{"formula": "LiBa₂AgBr₆", "sg": "R3", "xc": "MACE-MPA-0 (machine-learned potential)", "lowest optical phonon at the zone centre (negative if imaginary) [cm⁻¹]": 32.57}
{"formula": "La₂CoInBi", "sg": "P4/mmm", "xc": "r²SCAN+rVV10", "reflectance (450 nm) [%]": 52, "reflectance (550 nm) [%]": 52, "reflectance (633 nm) [%]": 54, "reflectance (650 nm) [%]": 54}
{"formula": "Na4CrF6", "sg": "P4/mmm", "xc": "r²SCANh", "calculated band gap [eV]": 2.86}
{"formula": "C13H16Ru", "sg": "P-1", "xc": "r²SCAN+rVV10", "mean Bader charge (Ru) [e]": 0.66, "mean Bader charge (C) [e]": -0.09, "mean Bader charge (H) [e]": 0.03}